Simulation summary

At the ensemble Monte Carlo (on r²SCAN's valleys corrected by HSE06, with an input set by hand) level, MgHg₂ZnSe₄ in I4̄2m (bands: hse06, direction: fastest, kelvin: 300, field: 100, length: 50, screening: 0.189) (remark: with an input chosen by hand) shows a transient electron drift velocity averaged over the initial 50 nm at 100 kV/cm of 2.43 10⁷ cm/s and a longitudinal electron mobility (∥ E, Monte Carlo) of 310 cm²/Vs.